DFT results

DFT (r2SCAN) run on Sr2ZnGeS5 (Pbca) finished: cell volume = 1696 Å³, number of formula units Z = 8
BLYP run on K2NaRhH6 (P-3m1) finished: cell volume = 178.7 Å³, number of formula units Z = 1
DFT (LDA) run on rhombohedral KNbO₃ finished: cell volume (hexagonal axes, Z = 3) = 186.2 Å³
DFT (PBEsol) run on K₂La₂SiC₃O₁₂ (Pm) finished: cell volume (Z = 1) = 278.0 Å³
r²SCAN+rVV10 run on chalcopyrite CuGaTe₂ finished: cell volume (Z = 4) = 431.2 Å³, volume per atom = 26.95 Å³
SevenNet-l3i5 (machine-learned potential) run on Cu2TlGaS4 (I-4) finished: cell volume = 335.5 Å³, number of formula units Z = 2
hybrid DFT (HSE06) run on SnS₂ (I4/mcm) finished: cell volume = 269.9 Å³, number of atoms in the cell = 12
DFT (r2SCAN) run on Hf₄C₂AsTe (P6̄m2) finished: cell volume = 133.2 Å³, number of atoms in the cell = 8, volume per atom = 16.65 Å³
rSCAN run on ScAlN₂ (P6̄m2) finished: cell volume = 46.52 Å³, number of formula units Z = 1, volume per atom = 11.63 Å³
DFT (PBEsol) run on CsRbTeBr₆ (F4̄3m) finished: cell volume (Z = 4) = 1265 Å³
r²SCAN+U run on rutile-type NiF₂ finished: cell volume (Z = 2) = 66.78 Å³
DFT (PBEsol) run on Co₆BSn₂ (Fm3̄m) finished: cell volume (36 atoms) = 412.2 Å³
DFT (r2SCAN) run on BaSrZn₂O₄ (Amm2) finished: cell volume = 234.2 Å³, number of formula units Z = 2, volume per atom = 14.64 Å³
r²SCAN+D3(BJ) run on Si₂H₂Cl₄ (P2₁/c) finished: cell volume (Z = 2) = 368.0 Å³
r²SCAN+rVV10 run on LiPtSn (F-43m) finished: cell volume = 230.9 Å³, number of atoms in the cell = 12, volume per atom = 19.24 Å³
PET-MAD-S 1.6 (machine-learned potential) run on Zn3SSe2 (P31m) finished: cell volume (Z = 2) = 260.2 Å³